Computed values

Compound & Symmetry & Method & Remark & Bulk resistivity at room temperature [uOhm cm] & lab value \\
\hline
Ti4C3O & R-3m & r2SCAN meta-GGA & - & 38.0 & - \\
NiBeP & F-43m & r2SCAN meta-GGA & - & 18.9 & - \\
PdSbSe & P2$_1$3, no. 198 & r2SCAN meta-GGA & - & 46.0 & - \\
Zr6GaSb & Pm-3 & DFT (PBEsol) & doubtful & 95.6 & - \\
KSrAg$_2$Sb$_2$ & P$\bar{3}$m1, no. 164 & r2SCAN meta-GGA & - & 19.1 & - \\
HfAsS & Immm & r2SCAN meta-GGA & - & 100.0 & - \\
Cu$_4$Pt & C2/m, no. 12 & r2SCAN meta-GGA & - & 3.0 & - \\
AuCu & I41/amd & DFT (PBEsol) & - & 3.0 & AuCu (Fm-3m): resistivity 14 μΩ cm (atomically disordered) \\